Calculated properties

| formula | symmetry | case | method | remark | result |
|---|---|---|---|---|---|
| trigonal ordered Sc0.5Ga0.25Al0.25N | P3m1, trigonal | - | PBEsol | - | lowest zone-center optical phonon frequency (negative if imaginary) 102.2 1/cm; average high-frequency dielectric constant 6.180; polarization-averaged long-wavelength refractive index 2.486; optical birefringence (extraordinary minus ordinary) 0.005 |
| Pnnm RuP2(010) on P63/mmc MoSe2(0001) | - | - | r2SCAN+rVV10 | - | interfacial work of separation 0.412 J/m2; d_min (film–substrate) 3.26 Å; potential step due to the interface dipole 0.115 eV |
| PbWF6 | P312 | - | PBEsol | doubtful: differences from other cells or methods may come from unequal k-meshes, smearings or other settings | lowest zone-center optical phonon frequency (negative if imaginary) 41.17 1/cm |
| tetragonal oxovanadium(V) phosphate | P4/n, tetragonal | Mo_V | r2SCAN+rVV10 with HSE06 band edges | further charges may be stable | transition level ε(0/1+) measured from the VBM 2.14 eV; transition level ε(0/1+) measured down from the CBM 0.97 eV |
| double perovskite La2NiO6Ti | - | - | r2SCAN+U shifted to the HSE06 gap | - | long-wavelength refractive index 2.19; clamped-ion dielectric permittivity ε(∞) 4.79; real refractive index (589 nm) 2.25; static electronic birefringence 0.023; birefringence at a wavelength of 589 nm 0.024; Abbe value 29 |
| monoclinic Al7Ir4La3 | C2/m, monoclinic | - | r2SCAN | - | C46 5.5 GPa |
| monoclinic Au13Ga5 | Pm, monoclinic | - | r2SCAN | - | N(E_F) 0.23 per eV per atom |
| triclinic Cu16S32Sn8VZn7 | P1, triclinic | - | r2SCAN | - | density ρ 4.57 g cm⁻³; signed distance to the hull of all other phases (positive above) 28 meV per atom; cohesive energy 3.66 eV/atom |
| triclinic Co4O12RaSr3 | P1, triclinic | - | r2SCAN+U | - | magnetization M 0.0 Bohr magnetons per atom |
| anti-Ruddlesden–Popper As2Ca4O | - | - | r2SCAN + spin-orbit coupling | - | intrinsic Seebeck coefficient along the a axis at 900 K -452 uV/K; S_c (undoped, 900 K) 144 uV/K |
| rhombohedral Br6KOs | R-3m, rhombohedral | - | r2SCAN+rVV10 | - | formation energy relative to the convex hull 23 meV per atom; cohesive energy 2.96 eV/atom; density ρ 4.79 g cm⁻³; SOC-corrected formation energy -0.659 eV/atom |
| ZnGeSe2 | R3m | - | r2SCAN+rVV10 | - | energy separation between the two highest valence bands 0.63 eV |
| tetragonal InMn2Ti3 | P4/mmm, tetragonal | (101) surface plane, outermost layer Ti, subsurface TiIn | r2SCAN | - | work function Φ 3.9 eV |
| orthorhombic C2NTi3 | Immm, orthorhombic | - | r2SCAN | - | wavenumber shift per unit pressure of the highest-lying mode 3.0 cm-1/GPa; Grüneisen parameter of the highest-frequency mode 1.19; lowest Grüneisen parameter among modes from 50 cm-1 upward 1.19; incompressibility 276 GPa |
| tetragonal B4Nb4ReW | P4/m, tetragonal | - | r2SCAN | - | magnetization M 0.0 Bohr magnetons per atom |
| tetragonal B2PRh5Sc2 | P4/mbm, tetragonal | - | r2SCAN | - | average Bader charge of Sc 1.65 e; average Bader charge of Rh -0.51 e; average Bader charge of B -0.19 e; average Bader charge of P -0.35 e |
| Sb(0001) (R-3m)/ZrTe(11-20) (P-6m2) | - | - | r2SCAN+rVV10 | - | interfacial work of separation 0.779 J/m2; d_min (film–substrate) 2.96 Å; ΔΦ (film relative to the substrate) 0.788 eV |
| P63mc AlN(11-20) on C2/c Nb2O5(100) | - | - | r2SCAN+rVV10 | - | interfacial work of separation 2.65 J/m2; d_min (film–substrate) 1.81 Å; potential step due to the interface dipole -1.23 eV |
| Si0.47N0.53 glass (2.884 g/cc) | - | - | r2SCAN | a learned potential made the glass | static dielectric constant 9.610 |
| MnSnGeCl6 | P-31c | - | r2SCAN+U+rVV10 | - | basal-plane hole effective mass 0.74 m_0; c-axis hole mass m_h,c 0.79 m_0 |
| orthorhombic Ga2NiSm | Cmmm, orthorhombic | - | r2SCAN | - | average self-force constant of Sm 89 N/m; average self-force constant of Ni 131 N/m; average self-force constant of Ga 115 N/m |
| tetragonal NiSiTh | I41md, tetragonal | - | r2SCAN | - | V_zz(Th) -14.2 ×10²¹ V/m²; EFG asymmetry (Th) 0.11; Th quadrupolar coupling magnitude 1065 MHz; highest pure quadrupole resonance frequency of thorium 319 MHz; V_zz(Ni) 7.74 ×10²¹ V/m²; EFG asymmetry (Ni) 0.04 |
| monoclinic Ta6Ti2V | C2/m, monoclinic | - | r2SCAN | - | N(E_F) 1.36 per eV per atom |
| monoclinic Bi2Se6Tl3Tm | C2/m, monoclinic | - | r2SCAN+rVV10 shifted to the HSE06 gap | - | long-wavelength refractive index 3.47; clamped-ion dielectric permittivity ε(∞) 12.0; real refractive index (589 nm) 4.53; static electronic birefringence 0.078; birefringence at a wavelength of 589 nm 0.237; direct optical absorption onset E_onset at 1 μm⁻¹ 1.86 eV |
| orthorhombic AlMoO4 | Cmmm, orthorhombic | T/K = 600 | r2SCAN+U | - | upper cut-off frequency enclosing 50% of the integrated spectral thermal conductivity κ(ω) 130 1/cm; upper cut-off frequency enclosing 90% of the integrated spectral thermal conductivity κ(ω) 352 1/cm |
| Th3NpN6 | R-3 | - | r2SCAN | - | formation energy relative to the convex hull 0.0 meV per atom; cohesive energy 6.84 eV/atom; density ρ 9.90 g cm⁻³; SOC-corrected formation energy -1.780 eV/atom |
| trigonal FeGe2La6S14 | P3, trigonal | - | r2SCAN | - | heat capacity per unit mass at constant volume and 298 K 0.355 J/(g K) |
| trigonal CaLaPt2Zn2 | P-3m1, trigonal | - | r2SCAN | - | average Bader charge of Ca 1.41 e; average Bader charge of La 1.61 e; average Bader charge of Pt -1.53 e; average Bader charge of Zn 0.02 e |
| tetragonal Hf3O10Sr4 | I4/mmm, tetragonal | valence-band holes | r2SCAN + spin-orbit coupling | - | maximum PF/τ at 300 K 16 ×10¹⁰ W/(m K² s); maximum PF/τ at 600 K 30 ×10¹⁰ W/(m K² s); maximum PF/τ at 900 K 39 ×10¹⁰ W/(m K² s) |
| rhombohedral stannic sulfide | R-3m, rhombohedral | T/K = 600 | r2SCAN+rVV10 | - | third- to second-order force ratio F_3/F_2 in percent at classical thermal displacements 22; four-phonon scattering as a percentage of all scattering of heat-carrying phonons 7; Wigner coherence term as a percentage of total κ_L 3 |
| vertical Mo0.5W0.5Te2/MoSTe heterostructure of monolayers | - | - | r2SCAN+rVV10 with HSE06 band edges | this method failed a lab check: barrier for holes | valence-band offset (bottom layer minus the top layer) 0.137 eV |
| TaAu2Cu | P4mm | - | r2SCAN | - | V/N 16 Å³/atom |